Pd3PtAu [P2_1/c, No. 14] by r2SCAN -> site-projected magnetic moment of Pt 0.43 Bohr magnetons, site-projected magnetic moment of Au 0.05 Bohr magnetons
fluorite-type CoSi2 by r2SCAN -> reflectance at 450 nm 33 %, reflectance at 550 nm 25 %, reflectance at 633 nm 24 %, reflectance at 650 nm 29 %
PdSnTe3 [P21/m] by r2SCAN+rVV10 -> reflectance at 450 nm 51 %, reflectance at 550 nm 58 %, reflectance at 633 nm 58 %, reflectance at 650 nm 57 %
Fe2Ge3 [P-4c2] by r2SCAN -> magnetic moment per atom 0.00 μ_B/atom
V2WMn [F-43m] by r2SCAN -> bare intraband plasma frequency ħω_p 5.25 eV, position of the lowest plasmon resonance 10.91 eV, solar-weighted absorptance of an optically thick sample 37 %, daylight transmittance of a 10 nm film 12 %, mean interband ε″ (800–2500 nm) 43
WMoAs2Br2 [P3m1], neutral Mo-on-W antisite, 24-atom cell, from the pure elements by rev-vdW-DF2 -> defect formation energy -0.59 eV
C21H14BrFO2S [P-1, No. 2] by r2SCAN+rVV10 shifted to the HSE06 gap -> RI at 589 nm (vibration direction 34° from a) 1.72, principal refractive index at 589 nm (8° from b) 1.92, n(589 nm) at 31° from c 2.30
AgIn5Se8 [C2, No. 5] by r2SCAN+rVV10 -> distance to the convex hull 1 meV/atom, cohesion energy 3.34 eV per atom, crystallographic density Dx 5.50 g/cc
Pt6Cu3Al [P2_1/m, No. 11] by r2SCAN -> cell volume per atom 14.0 A^3/atom
Ni(001)/polar orthorhombic hafnia-type HfO2(210) stack by r2SCAN+rVV10 (remark: this method failed a lab check: a work of adhesion's change between two substrates) -> separation work 1.67 J/m^2, min(W_sep, 2γ_metal) 1.67 J/m^2, equilibrium contact angle 115 deg
weberite-type Ag2MgInF7, positive charge carriers (holes) by HSE06 + spin-orbit coupling (remark: The holes are so heavy that they may hop rather than move in bands, which the calculation assumes) -> S at carrier concentration 1e+18 cm⁻³ and T = 300 K 838 μV/K, S at carrier concentration 1e+19 cm⁻³ and T = 300 K 640 μV/K, S at carrier concentration 1e+20 cm⁻³ and T = 300 K 441 μV/K, S at carrier concentration 1e+21 cm⁻³ and T = 300 K 242 μV/K
Y2AuZn [Pm, No. 6] by PBEsol -> Poisson's ratio (Voigt–Reuss–Hill average) 0.345, polycrystalline longitudinal sound velocity 3.666 km s⁻¹, vt (polycrystal) 1.785 km s⁻¹, Debye temperature from elastic constants 211.0 K